Calculated properties

coesite (SiO2) [No. 15] by r²SCAN => electron occupation of the 3p subshell per silicon atom 0.9, occupied Si 3p band center relative to the valence band maximum -4.76 eV, electron occupation of the 2p subshell per oxygen atom 5.2, occupied O 2p band center relative to the valence band maximum -2.82 eV
Ag6ZnGa [No. 2] by r²SCAN => electron occupation of the 4d subshell per silver atom 9.8, centre of gravity of the occupied Ag 4d states with respect to the Fermi energy -4.94 eV, electron occupation of the 3d subshell per zinc atom 10, centre of gravity of the occupied Zn 3d states with respect to the Fermi energy -7.57 eV, electron occupation of the 4s subshell per gallium atom 1.5, centre of gravity of the occupied Ga 4s states with respect to the Fermi energy -6.18 eV
Cu5Au4Ga [P-1] by r²SCAN => electron occupation of the 3d subshell per copper atom 9.8, centre of gravity of the occupied Cu 3d states with respect to the Fermi energy -2.70 eV, electron occupation of the 5d subshell per gold atom 9.7, centre of gravity of the occupied Au 5d states with respect to the Fermi energy -5.11 eV, electron occupation of the 4s subshell per gallium atom 1.4, centre of gravity of the occupied Ga 4s states with respect to the Fermi energy -7.20 eV
Sr3AsO [No. 63] by r2SCAN+rVV10 => electron occupation of the 4s subshell per arsenic atom 1.8, centre of gravity of the occupied As 4s states with respect to the Fermi energy -10.09 eV, electron occupation of the 4p subshell per arsenic atom 4.9, centre of gravity of the occupied As 4p states with respect to the Fermi energy -2.03 eV, electron occupation of the 2p subshell per oxygen atom 5.4, centre of gravity of the occupied O 2p states with respect to the Fermi energy -3.86 eV
Hf2ZnC [No. 166] by r²SCAN => electron occupation of the 5d subshell per hafnium atom 3.1, centre of gravity of the occupied Hf 5d states with respect to the Fermi energy -2.69 eV, electron occupation of the 3d subshell per zinc atom 9.9, centre of gravity of the occupied Zn 3d states with respect to the Fermi energy -7.23 eV, electron occupation of the 2p subshell per carbon atom 3.3, centre of gravity of the occupied C 2p states with respect to the Fermi energy -3.55 eV
LaCo2Si [Cmcm] by r²SCAN => electron occupation of the 5d subshell per lanthanum atom 2.4, centre of gravity of the occupied La 5d states with respect to the Fermi energy -2.47 eV, electron occupation of the 4f subshell per lanthanum atom 0.2, centre of gravity of the occupied La 4f states with respect to the Fermi energy -1.70 eV, electron occupation of the 3d subshell per cobalt atom 7.9, centre of gravity of the occupied Co 3d states with respect to the Fermi energy -1.97 eV
K2Cd(SeO4)2·2H2O [No. 2] by r²SCAN => electron occupation of the 3p subshell per potassium atom 6.0, occupied K 3p band center relative to the valence band maximum -10.62 eV, electron occupation of the 4d subshell per cadmium atom 9.9, occupied Cd 4d band center relative to the valence band maximum -5.70 eV, electron occupation of the 1s subshell per hydrogen atom 0.4, occupied H 1s band center relative to the valence band maximum -6.85 eV
C8H11N5O3 [No. 2] by r2SCAN+rVV10 => electron occupation of the 2p subshell per carbon atom 2.4, occupied C 2p band center relative to the valence band maximum -5.85 eV, electron occupation of the 1s subshell per hydrogen atom 0.6, occupied H 1s band center relative to the valence band maximum -6.25 eV, electron occupation of the 2p subshell per oxygen atom 4.7, occupied O 2p band center relative to the valence band maximum -3.27 eV
ScZnIn [No. 186] by r²SCAN => electron occupation of the 3d subshell per scandium atom 2.0, centre of gravity of the occupied Sc 3d states with respect to the Fermi energy -1.68 eV, electron occupation of the 3d subshell per zinc atom 9.9, centre of gravity of the occupied Zn 3d states with respect to the Fermi energy -7.57 eV, electron occupation of the 5s subshell per indium atom 1.4, centre of gravity of the occupied In 5s states with respect to the Fermi energy -6.19 eV
Zr2FePdSb2 [No. 122] by r²SCAN => electron occupation of the 4d subshell per zirconium atom 3.1, occupied Zr 4d band center relative to the valence band maximum -2.13 eV, electron occupation of the 3d subshell per iron atom 7.1, occupied Fe 3d band center relative to the valence band maximum -0.99 eV, electron occupation of the 4d subshell per palladium atom 9.2, occupied Pd 4d band center relative to the valence band maximum -4.16 eV
Sr2MgPt3Zn4 [No. 115] by r²SCAN => electron occupation of the 5d subshell per platinum atom 9.5, centre of gravity of the occupied Pt 5d states with respect to the Fermi energy -3.09 eV, electron occupation of the 3d subshell per zinc atom 10, centre of gravity of the occupied Zn 3d states with respect to the Fermi energy -7.38 eV
Sc6AsTe3S2 [C2/m] by r²SCAN => electron occupation of the 5s subshell per tellurium atom 1.7, centre of gravity of the occupied Te 5s states with respect to the Fermi energy -12.36 eV, electron occupation of the 5p subshell per tellurium atom 4.7, centre of gravity of the occupied Te 5p states with respect to the Fermi energy -3.94 eV, electron occupation of the 3p subshell per sulfur atom 4.7, centre of gravity of the occupied S 3p states with respect to the Fermi energy -5.66 eV